Simulation summary

Task: estimate the DFT-r2SCAN result for hexagonal KSb4O6I in P6/mmm.
Answer: convex hull distance ΔE_hull 45 meV atom⁻¹, cohesive energy (E_coh) 3.86 eV/atom, density 4.50 g cm⁻³ and formation energy with SOC -1.399 eV/atom

Task: estimate the DFT-r2SCAN result for monoclinic Na2Mn2SnS6 in C2/m.
Answer: convex hull distance ΔE_hull 12 meV atom⁻¹, cohesive energy (E_coh) 3.66 eV/atom, density 3.32 g cm⁻³ and formation energy with SOC -0.966 eV/atom

Q: What does r2SCAN+rVV10 give for monoclinic AsOF in P2_1/c?
A: The convex hull distance ΔE_hull is 0.0 meV atom⁻¹, the cohesive energy (E_coh) is 4.02 eV/atom and the density is 3.85 g cm⁻³.

Q: What does r2SCAN+rVV10 give for Eu2SeAt2 in R-3m?
A: The convex hull distance ΔE_hull is 21 meV atom⁻¹, the density is 7.04 g cm⁻³ and the formation energy with SOC is -1.784 eV/atom.

Task: estimate the DFT-r2SCAN result for K2SnF6 in P42/mnm.
Answer: convex hull distance ΔE_hull 17 meV atom⁻¹, cohesive energy (E_coh) 4.11 eV/atom, density 3.02 g cm⁻³ and formation energy with SOC -2.969 eV/atom

Q: What does DFT-r2SCAN give for BaCuP2O7 in P-1?
A: The convex hull distance ΔE_hull is 0.0 meV atom⁻¹, the cohesive energy (E_coh) is 5.41 eV/atom and the density is 4.36 g cm⁻³.

Task: estimate the r2SCAN+rVV10 result for cubic Ag3NbS4 in P-43m.
Answer: convex hull distance ΔE_hull 41 meV atom⁻¹, cohesive energy (E_coh) 4.08 eV/atom and density 4.21 g cm⁻³

Q: What does r2SCAN+rVV10 give for tetragonal BaAu2Te2 in I4_1/amd?
A: The convex hull distance ΔE_hull is 101 meV atom⁻¹, the cohesive energy (E_coh) is 3.75 eV/atom, the density is 7.58 g cm⁻³ and the formation energy with SOC is -0.748 eV/atom.

Task: estimate the DFT-r2SCAN result for Ca12Be17O29 in F-43m.
Answer: convex hull distance ΔE_hull 21 meV atom⁻¹, cohesive energy (E_coh) 6.02 eV/atom and density 2.68 g cm⁻³

Task: estimate the DFT-r2SCAN result for orthorhombic TlCaZrF7 in Cmcm.
Answer: convex hull distance ΔE_hull 2 meV atom⁻¹, cohesive energy (E_coh) 5.32 eV/atom, density 4.76 g cm⁻³ and formation energy with SOC -3.700 eV/atom

Task: estimate the DFT-r2SCAN result for Cu2BeBr4 in I-42m.
Answer: convex hull distance ΔE_hull 28 meV atom⁻¹, cohesive energy (E_coh) 3.10 eV/atom and density 4.54 g cm⁻³

Task: estimate the DFT-r2SCAN result for monoclinic NaAlH2 in Pm.
Answer: convex hull distance ΔE_hull 69 meV atom⁻¹, cohesive energy (E_coh) 2.49 eV/atom and density 1.39 g cm⁻³